SCAN predicts that Cs2PbZn2S4 (cesium lead zinc sulfide) (C2/m) (-0.8% biaxial strain in the (001) plane) has a CBM effective mass of 0.50 m0.